tetragonal Ag₃PSe₄ (space group I4̄2m) by r2SCAN => powder d_eff 61.4 pm/V, maximum SHG coefficient d for parallel pump and harmonic polarizations 83.9 pm/V, Miller's rule coefficient Δ 0.125 pm/V
rhombohedral LaY₃(BO₃)₄ (space group R32) by r2SCAN => powder d_eff 1.67 pm/V, maximum SHG coefficient d for parallel pump and harmonic polarizations 2.42 pm/V, Miller's rule coefficient Δ 0.161 pm/V
orthorhombic SrCa(CO₃)₂ (space group Pmc2₁) by r2SCAN => powder d_eff 0.81 pm/V, maximum SHG coefficient d for parallel pump and harmonic polarizations 1.14 pm/V, Miller's rule coefficient Δ 0.168 pm/V
struvite-type RbMgAsO₄·6H₂O by r2SCAN => powder d_eff 0.45 pm/V, maximum SHG coefficient d for parallel pump and harmonic polarizations 0.71 pm/V, Miller's rule coefficient Δ 0.192 pm/V